{"compound": "W3Al", "space_group": "Cmmm", "method": "r2SCAN", "states at Fermi level with spin-orbit coupling [per eV per atom]": 0.41, "cohesive energy with spin-orbit coupling [eV/atom]": 6.59}